| crystal | space group | case | method | remark | result |
|---|---|---|---|---|---|
| orthorhombic Y<sub>2</sub>TeSe<sub>2</sub> | No. 71 | V<sub>Y</sub> defect | r2SCAN+rVV10 with HSE06 band edges | - | ε(−2/−3) − E<sub>v</sub> 0.97 eV; E<sub>c</sub> − ε(−2/−3) 1.16 eV |
| monoclinic Co<sub>5</sub>Ir<sub>2</sub> | No. 12 | - | r²SCAN | - | average volume per atom 12.2 Å³ per atom |
| monoclinic Y<sub>2</sub>TiMoCSi<sub>2</sub> | No. 8 | Cm configuration, 100% heteroatomic pairs | HSE | - | near-Fermi-level density of states (DOS, window half-width ≈ 0.4 eV) 0.393 states/eV per atom |
| MgAg (100) deposited on t-ZrO<sub>2</sub> (001) | - | - | r2SCAN+rVV10 with HSE06 band edges | this method failed a lab check: a barrier's change between two metals on one substrate | barrier height Φ<sub>Bn</sub> 0.627 eV; barrier height Φ<sub>Bp</sub> 5.07 eV |
| orthorhombic Au<sub>3</sub>Ag | No. 65 | - | HSE12s | - | near-Fermi-level density of states (DOS, window half-width ≈ 0.4 eV) 0.253 states/eV per atom |
| sarcopside-type cobaltous phosphate | - | 600 K | r2SCAN+U | - | heat-carrier mean free path (median) 10 nm; v<sub>median</sub> of heat-carrying phonons 3.0 km/s; median heat-carrier lifetime 2.8 ps |
| orthorhombic Sr<sub>2</sub>Ni<sub>5</sub>Cu<sub>5</sub> | No. 47 | - | r²SCAN | - | saturation magnetisation μ_0M_s 0.043 T; spin polarisation at the Fermi level -32 % |
| rhombohedral In<sub>4</sub>AlAsBi<sub>4</sub> | No. 160 | - | PET-MAD-S 1.6+D3(BJ) (machine-learned potential) | - | wavenumber of the lowest-lying optical phonon at the Brillouin zone centre (negative if imaginary) 22.49 1/cm; orientation-averaged phonon thermal conductivity at room temperature 5.907 W/m-K; in-plane (⊥ c) lattice thermal conductivity at room temperature 6.431 W/m-K; c-axis phonon thermal conductivity κ<sub>ph</sub> at room temperature 4.858 W/m-K; average lattice thermal conductivity of the isotopically pure crystal at room temperature 5.909 W/m-K |
| monoclinic Al<sub>2</sub>Ga<sub>2</sub>SnO<sub>8</sub> | No. 12 | - | GGA-PBEsol | - | electron effective mass 0.32 m₀ |
| tetragonal Tl<sub>2</sub>HgSiTe<sub>4</sub> | No. 121 | - | r2SCAN+rVV10 | - | average volume per atom 31.4 Å³ per atom |
| CsNbO(SO4)2 | Pnma | - | r²SCAN | - | splitting of the top two valence bands 0.00 eV |
| Sr2Ni3Al9 | C2/c | - | r²SCAN | - | density of states at the Fermi energy 0.20 per eV per atom |